Computed values

* spinel Sn$_{3}$N$_{4}$: r2SCAN+rVV10 theoretical band gap 0.97 eV [observed: band gap 1.55 eV (γ, spinel)]
* CH2N4 (P1): r2SCAN+rVV10 energy above hull 330 meV/atom, cohesive energy 4.36 eV/atom, density 1.66 g/cm³